First-principles data

Calculations on Al2CuO4 spinel with PBE yield a max. atomic moment of 0.62 Bohr magnetons, a μ_0M_s of 0.17 T, a magnitude of the spin polarisation of the Fermi-level density of states of 100 % and an energy gain of the FM state over the most stable alternative spin configuration of 20 meV per magnetic atom.